Simulation summary

compound; space group; case; method; remark; result
coesite (SiO2); C2/c; interstitial Si; DD-RSH-CAM; -; "ε(3+/4+) − Ev 3.56 eV; Ec − ε(3+/4+) 6.95 eV; ε(2+/3+) − Ev 3.69 eV; Ec − ε(2+/3+) 6.82 eV; ε(+/2+) − Ev 5.28 eV; Ec − ε(+/2+) 5.23 eV"
MgCdTe2; P-4m2; Al on Mg's site; r²SCAN+rVV10 with HSE06 band edges; -; "ε(0/+) − Ev 2.34 eV; Ec − ε(0/+) 0.03 eV"
Hf3O3N2; Cm, monoclinic; substitutional C on the N site (C_N), site 2a at 0.62 0 0.69; hybrid DFT (HSE06); further charges may be stable; "ε(−/3+) − Ev 1.58 eV; Ec − ε(−/3+) 2.85 eV"
Hg2ZnTe3; Cc, monoclinic; substitutional Dy on the Hg site (Dy_Hg), site 4a at 0 0.08 0; r²SCAN+rVV10 with HSE06 band edges; 4f levels left out; "ε(0/+) − Ev 0.66 eV; Ec − ε(0/+) 0.00 eV"
BaAuSF; Cmme, orthorhombic; substitutional N on the S site (N_S); hybrid DFT (HSE06); -; "ε(−/0) − Ev 1.37 eV; Ec − ε(−/0) 0.98 eV"
Mg2CdZn2Te5; I-4m2, tetragonal; substitutional Li on the Zn site (Li_Zn); hybrid DFT (HSE06); -; "ε(−/0) − Ev 0.12 eV; Ec − ε(−/0) 2.21 eV"
SrMg3SiN4; I41/a; interstitial H; r²SCAN with HSE06 band edges; -; "ε(−/+) − Ev 2.77 eV; Ec − ε(−/+) 0.99 eV"
Mg3HgSe4; Pmn21, orthorhombic; Se-on-Hg antisite (Se_Hg); hybrid DFT (HSE06); -; "ε(+/2+) − Ev 0.38 eV; Ec − ε(+/2+) 2.19 eV; ε(0/+) − Ev 0.72 eV; Ec − ε(0/+) 1.84 eV; ε(2−/0) − Ev 1.94 eV; Ec − ε(2−/0) 0.63 eV"
orthorhombic LaInO3; Pnma; Co on In's site; r²SCAN with HSE06 band edges; -; "ε(2+/3+) − Ev 0.28 eV; Ec − ε(2+/3+) 4.02 eV; Ec − ε(+/2+) 3.61 eV; ε(0/+) − Ev 1.50 eV; Ec − ε(0/+) 2.81 eV"
BaCaMgAsP; Cmc21; C on As's site; hybrid DFT (HSE06); -; "ε(0/+) − Ev 0.10 eV; Ec − ε(0/+) 1.21 eV; ε(−/0) − Ev 0.82 eV; Ec − ε(−/0) 0.49 eV"
1T-ZrS2; P-3m1; P on S's site; DD-RSH-CAM; further charges may be stable; "ε(−/3+) − Ev 1.18 eV; Ec − ε(−/3+) 0.67 eV"
MgBe2Te3; Cc, monoclinic; substitutional Li on the Mg site (Li_Mg); DD-RSH-CAM; -; "ε(−/0) − Ev 0.09 eV; Ec − ε(−/0) 3.01 eV"
Mg2HgZnSe4; I-42m, tetragonal; Hg monovacancy (V_Hg); hybrid DFT (HSE06); -; "ε(0/2+) − Ev 0.77 eV; Ec − ε(0/2+) 1.36 eV; ε(−/0) − Ev 0.87 eV; Ec − ε(−/0) 1.27 eV; ε(2−/−) − Ev 0.97 eV; Ec − ε(2−/−) 1.17 eV"
MgZnSe2; Pmc21, orthorhombic; Zn-on-Se antisite (Zn_Se), site 2b at 0.5 0.34 0.87; hybrid DFT (HSE06); further charges may be stable; "ε(+/2+) − Ev 1.61 eV; Ec − ε(+/2+) 1.39 eV; ε(0/+) − Ev 2.03 eV; Ec − ε(0/+) 0.97 eV; ε(−/0) − Ev 2.86 eV; Ec − ε(−/0) 0.14 eV"
cubic Sc2O3; Ia-3; Al on Sc's site next to interstitial H; PBE0; Al_Sc–H_i(-1) is lower with its parts further apart; ε(−/+) − Ev 4.34 eV
La4Al2O9; P21/c; Al on La's site, site 4e at 0.47 0.58 0.19; hybrid DFT (HSE06); -; "ε(−/0) − Ev 5.34 eV; Ec − ε(−/0) 0.37 eV; ε(2−/−) − Ev 5.54 eV; Ec − ε(2−/−) 0.18 eV"
CdSiSb2; I-42d; P on Si's site; r²SCAN+rVV10 with HSE06 band edges; further charges may be stable; "ε(−/+) − Ev 0.65 eV; Ec − ε(−/+) 0.28 eV"
BaAgP3O9; P212121; F on O's site, site 4a at 0.12 0.8 0.89; r²SCAN with HSE06 band edges; -; "ε(−/+) − Ev 2.65 eV; Ec − ε(−/+) 2.48 eV"
α-GaTe; -; substitutional F on the Te site (F_Te), site 4i at 0.04 0 0.33; DD-RSH-CAM; -; "ε(−/+) − Ev 0.85 eV; Ec − ε(−/+) 1.03 eV; ε(3−/−) − Ev 1.78 eV; Ec − ε(3−/−) 0.10 eV"
YB3O6; Ibam, orthorhombic; B monovacancy (V_B), site 4b at 0.5 0 0.25; hybrid DFT (HSE06); further charges may be stable; "ε(+/3+) − Ev 0.29 eV; Ec − ε(+/3+) 6.64 eV; ε(0/+) − Ev 1.38 eV; Ec − ε(0/+) 5.55 eV; ε(−/0) − Ev 1.81 eV; Ec − ε(−/0) 5.12 eV"
SrZr(PO4)2; P-1; O vacancy, site 2i at 0.31 0.9 0.58; DD-RSH-CAM; further charges may be stable; "ε(0/2+) − Ev 4.83 eV; Ec − ε(0/2+) 3.59 eV"
Ba4Sb6O19; I23; O vacancy, site 2a at 0 0 0; DD-RSH-CAM; further charges may be stable; "ε(+/2+) − Ev 4.07 eV; Ec − ε(+/2+) 0.21 eV; ε(0/+) − Ev 4.23 eV; Ec − ε(0/+) 0.05 eV"
BeGeAs2; I-42d, tetragonal; As-on-Ge antisite (As_Ge); r²SCAN with HSE06 band edges; -; "ε(0/+) − Ev 0.75 eV; Ec − ε(0/+) 0.55 eV"
stibnite-type Bi2S3; -; interstitial Bi (Bi_i); hybrid DFT (HSE06); -; "ε(+/3+) − Ev 1.34 eV; Ec − ε(+/3+) 0.65 eV"